Calculated properties

HSE06 hybrid DFT run on αII-vanadium oxyphosphate, missing O atom, 2c position, (x, y, z) = (0.25, 0.25, 0.75) (remark: further charges may be stable) finished: (2+/+) thermodynamic transition level above the valence band edge = 0.95 eV, (2+/+) thermodynamic transition level below the conduction band edge = 2.15 eV